| Crystal | Space group | Case | Method | Result | experiment |
|---|---|---|---|---|---|
| PbSnF6 | R-3 | - | DFT-r2SCAN | electronic permittivity by r2SCAN 2.81 | - |
| tetragonal InScAl2N4 | P4mm | - | DFT (LDA) | calculated band gap 0.54 eV | - |
| tetragonal MgSrO2 | P4/mmm | - | HSE06@PBE | calculated band gap 3.52 eV | - |
| SiO2 | I-4m2 | - | DFT-r2SCAN | density 2.09 g/cm³; cohesive energy 6.46 eV/atom | SiO2 (amorphous, fused quartz fiber): density 2.2 g/cm³; SiO2 (phase not stated): cohesive energy 424 kcal/mol |
| BaPdIn | P213 | - | DFT-PBE | magnetic moment 0.00 μB per atom | - |
| RbGaCr2O8 | C2/m | - | DFT-r2SCAN | formation energy -1.97 eV per atom | - |
| trigonal MnK2BH6 | P-3m1 | - | DFT-r2SCAN | formation energy -0.13 eV per atom | - |
| tetragonal SnSrLi2O4 | I-42m | - | DFT-r2SCAN | volume 12.7 Å³ per atom | - |
| orthorhombic AgLaH2 | Cmcm | - | DFT-r2SCAN | density 6.92 g/cm³; energy above competing phases 120 meV/atom; cohesive energy 3.31 eV/atom; states at Fermi level 0.38 per eV per atom | - |
| rhombohedral Cu3PO4 | R3c | - | DFT-r2SCAN | volume 11.4 Å³ per atom | - |
| orthorhombic VTl2I4 | Pbam | - | DFT-PBE | volume 41.9 Å³ per atom | - |
| CaCuO2 | P4/mmm | - | DFT-PBEsol | volume 11.5 Å³ per atom | - |
| trigonal PaZnSbO6 | P312 | - | HSE06 with spin-orbit coupling | valley splitting of the valence edge in HSE06 72 meV; excess of the least direct gap over the band gap with spin-orbit coupling in HSE06 0.01 eV | - |
| PdAu2Al6 | Immm | - | DFT-r2SCAN | formation energy -0.54 eV per atom | - |
| monoclinic ZnCaSb2 | P21/m | - | r2SCAN+rVV10 | formation energy -0.62 eV per atom | - |
| rhombohedral AlInCdS4 | R3m | 2D slab, 1 monolayer | PET-MAD-S 1.6+D3(BJ) (machine-learned potential) | cleavage energy 0.28 J/m² | - |
| pyrite-type NiSe2 | Pa-3 | - | DFT-r2SCAN | magnetisation 0.00 T; lead of parallel spins over the best other order -122.4 meV per magnetic atom | - |
| orthorhombic SnInCl3 | Cmcm | - | r2SCAN+rVV10 | formation energy -1.09 eV per atom | - |
| monoclinic Ta5SbAs3 | Cm | - | CHGNet 0.3.0 (machine-learned potential) | volume 19.6 Å³ per atom | - |
| tetragonal AgKTe | P4/nmm | - | r2SCAN+rVV10 | density 5.11 g/cm³; energy above competing phases 15 meV/atom; cohesive energy 2.93 eV/atom | - |
| vacancy-ordered double perovskite WCs2Cl6 | - | - | DFT-PBEsol | formation energy -1.43 eV per atom | formation enthalpy -1446 kJ/mol, or -1.665 eV/atom (298 K, combustion calorimetry) |
| MgMnAu5Zn3 | R3m | - | DFT-r2SCAN | density 12.22 g/cm³; energy above competing phases 23 meV/atom; cohesive energy 2.96 eV/atom; states at Fermi level 0.27 per eV per atom | - |
| tetragonal Ni2GdB2 | I4/mmm | - | DFT-r2SCAN | magnetic moment 1.60 μB per atom | - |
| rhombohedral PbCsF3 | R3c | - | DFT-HSE06 | calculated least direct gap 4.77 eV; calculated band gap with spin-orbit coupling 3.75 eV; density 5.78 g/cm³; energy above competing phases -15 meV/atom | PbCsF3 (Pm-3m): density 6 g/cm³ |